Computed values

DFT (r2SCAN) predicts that HfAgAu2 (Pmmn) has a mean Bader charge (Hf) of 1.90 e, a mean Bader charge (Ag) of -0.13 e and a mean Bader charge (Au) of -0.89 e.
r²SCAN+rVV10 gives C6H4CdN2O4S3 (P212121) a mean Bader charge (Cd) of 1.41 e, a mean Bader charge (C) of 0.63 e, a mean Bader charge (O) of -1.25 e, a mean Bader charge (N) of -0.73 e, a mean Bader charge (H) of 0.12 e and a mean Bader charge (S) of 0.27 e.